According to r2SCAN meta-GGA, the lithium copper vanadium oxide Li3CuV4O12 (C2) has a hole band mass in a direction inclined at 4° to [100] of 6.7 m_0, a b-axis hole mass mh,b of 7.7 m_0 and a mh* (4° from c*) of 25 m_0. At the r2SCAN meta-GGA level, CdHf2TeO8 (Cmmm) shows a b-axis hole mass mh,b of 0.55 m_0, a hole effective mass along [001] of 1.0 m_0 and an effective mass of holes in the a direction of 16 m_0. At the r2SCAN meta-GGA level, sodium silicide (NaSi) (C2/c) shows a b-axis hole mass mh,b of 0.30 m_0, a hole effective mass along [101] of 1.7 m_0 and a hole effective mass at 5° from [10−1] of 27 m_0. According to r2SCAN meta-GGA, the sodium dysprosium erbium sulfide Na3DyEr2S6 (C2/m) has an effective mass of holes in the a direction of 0.72 m_0, a b-axis hole mass mh,b of 0.72 m_0 and a mh* (⊥ ab plane) of 3.2 m_0. At the r2SCAN meta-GGA level, rubidium ozonide (RbO3) (P21/c) shows a b-axis hole mass mh,b of 9.5 m_0, a mh at 6° to [001] of 10 m_0 and a hole mass 6° off the bc-plane normal of 43 m_0. At the r2SCAN+U level, BaCaCo2Fe2O7 (P1) shows an effective mass of holes in the a direction of 5.2 m_0. According to r2SCAN meta-GGA, the yttrium silver zinc fluoride YAgZnF6 (P-31c) has an effective mass of holes in the a–b plane of 12 m_0 and a hole effective mass along [001] of 9.0 m_0. According to r2SCAN meta-GGA, SrAgSbS3 (P21/m) has a b-axis hole mass mh,b of 0.57 m_0 and an effective mass of holes in the a direction of 7.9 m_0. At the r2SCAN+rVV10 level, the potassium silver cerium bromide KAgCeBr6 (P-31c) shows an effective mass of holes in the a–b plane of 12 m_0. According to r2SCAN meta-GGA, magnesium orthotellurate (Mg3TeO6) (R3) has an effective mass of holes in the a–b plane of 7.2 m_0 and a hole effective mass along [001] of 6.6 m_0. At the r2SCAN+rVV10 level, Ag(C8H6ON4S)(PF6) (Cm) shows a b-axis hole mass mh,b of 1.2 m_0, a hole band mass in a direction inclined at 2° to [100] of 1.5 m_0 and a mh* (2° from c*) of 12 m_0. According to r2SCAN meta-GGA, Gd3CmZr4O14 (R-3m) has an effective mass of holes in the a–b plane of 5.8 m_0. According to r2SCAN+U, Cr(SO4)F (P-1) has a b-axis hole mass mh,b of 2.6 m_0 and a hole band mass in a direction inclined at 9° to [100] of 31 m_0. According to r2SCAN meta-GGA, the palladium ruthenium fluoride Pd2RuF8 (C2/m) has a b-axis hole mass mh,b of 0.73 m_0. At the r2SCAN meta-GGA level, Y2O2Se (P63/mmc) shows an effective mass of holes in the a–b plane of 0.71 m_0 and a hole effective mass along [001] of 4.6 m_0. At the r2SCAN+U level, PaGeMoO6 (P-31c) shows an effective mass of holes in the a–b plane of 4.8 m_0 and a hole effective mass along [001] of 9.3 m_0. According to r2SCAN meta-GGA, AuCrGeSe3 (Cmcm) has an effective mass of holes in the a direction of 0.61 m_0, a b-axis hole mass mh,b of 0.69 m_0 and a hole effective mass along [001] of 1.5 m_0. At the r2SCAN+U+rVV10 level, the rubidium silver molybdenum chloride RbAgMoCl6 (P312) shows an effective mass of holes in the a–b plane of 4.2 m_0 and a hole effective mass along [001] of 7.0 m_0. According to r2SCAN+U, NiTi3Sn2(PO4)6 (R3) has a hole effective mass along [001] of 8.6 m_0. At the r2SCAN meta-GGA level, the sodium copper zirconium fluoride NaCuZr2F11 (P-1) shows a hole effective mass along [110] of 8.8 m_0. According to r2SCAN+rVV10, the sodium lithium aluminum antimonide Na2LiAlSb2 (Ibam) has an effective mass of holes in the a direction of 0.38 m_0, a hole effective mass along [001] of 0.38 m_0 and a b-axis hole mass mh,b of 1.6 m_0. According to r2SCAN+U, VW3(PO4)6 (P1) has a hole effective mass at 8° from [101] of 19 m_0, a hole effective mass at 6° from the normal to the ac plane of 25 m_0 and a hole effective mass at 6° from [10−1] of 49 m_0. At the r2SCAN+rVV10 level, the rubidium actinium selenide RbAcSe2 (R-3m) shows an effective mass of holes in the a–b plane of 1.2 m_0 and a hole effective mass along [001] of 3.5 m_0. According to r2SCAN+rVV10, Ba6Rh2PBr3 (C2/m) has a hole band mass in a direction inclined at 4° to [100] of 1.9 m_0, a b-axis hole mass mh,b of 2.3 m_0 and a mh* (4° from c*) of 21 m_0. According to r2SCAN+rVV10, C18H16O5 (P-1) has a hole effective mass at 3° from [11−1] of 3.0 m_0 and a hole effective mass at 15° from [1−1−1] of 44 m_0.